Crystal & Space group & Theory & Unit-cell volume [Å³] & Number of atoms in the cell & Volume per atom [Å³] \\
\hline
silicon sesquioxide & P2$_{1}$/c, monoclinic & r2SCAN meta-GGA & 236.6 & 20 & 11.83 \\